Computed values

According to r²SCAN, orthorhombic LaY₂Mg₃Rh₂Pt in Amm2 has an energy above hull of 8 meV/atom, a cohesive energy of 4.52 eV/atom, a states at Fermi level of 0.58 per eV per atom, an unenhanced Sommerfeld coefficient of 12.33 mJ/(mol K²), a density of 6.80 g/cm³ and a formation energy with spin-orbit coupling of -0.752 eV/atom.

According to r2SCAN+U, orthorhombic CaMnSnO₄ in Imma has a vibrational entropy (50 K) of 8.4 J/(mol K), a vibrational entropy (100 K) of 33.6 J/(mol K), a vibrational entropy (200 K) of 92.4 J/(mol K), a vibrational entropy (298 K) of 143.5 J/(mol K), a vibrational entropy (600 K) of 251.3 J/(mol K) and a vibrational entropy (1000 K) of 336.7 J/(mol K).

According to r²SCAN, rhombohedral ordered CaMg₀.₅Zn₁.₅ in R-3m has an energy above hull of 51 meV/atom, a cohesive energy of 1.94 eV/atom, a states at Fermi level of 0.57 per eV per atom, an unenhanced Sommerfeld coefficient of 4.05 mJ/(mol K²) and a density of 3.87 g/cm³.

According to PBEsol+DMFT, Sc3Pd2Ag in P4/mmm has an electronic heat capacity coefficient γ of 10.404 mJ/(mol K²).

At the r²SCAN level, hexagonal Hf₂Fe₃Ge in P6₃/mmc shows an energy above hull of 11 meV/atom, a cohesive energy of 5.50 eV/atom, a states at Fermi level of 0.36 per eV per atom, an unenhanced Sommerfeld coefficient of 5.10 mJ/(mol K²), a density of 11.32 g/cm³ and a formation energy with spin-orbit coupling of -0.399 eV/atom.

At the PBEsol+DMFT level, LuCoNiAs2 in P4/nmm shows an electronic heat capacity coefficient γ of 7.075 mJ/(mol K²).

At the PBEsol+DMFT level, B2 rhodium aluminide (RhAl) shows an electronic heat capacity coefficient γ of 1.182 mJ/(mol K²).

According to PBEsol+DMFT, TiSb in P213 has an electronic heat capacity coefficient γ of 3.626 mJ/(mol K²).